DFT results

We ran SevenNet-l3i5+D3(BJ) (machine-learned potential) on Sn-site In (In_Sn) in orthorhombic barium metastannate (Imma, #74) (1 in 6) (remark: doubtful) and found that its substitutional energy is 1.8 eV.
When Pt-site Pd (Pd_Pt) in tetragonal Al2 Cu1 Pt1 Ru2 (P4/mmm, #123) (1 in 4) is calculated with GGA-PBEsol, the substitutional energy is 0.1 eV.